Calculated properties

Calculations on TiTa3Si2 in Fmm2 (+1% biaxial strain in the (001) plane) with r²SCAN yield a longest distance from Ti to its first shell of neighbours of 3.325 Å and a strain normal to the (001) plane of -0.595 %.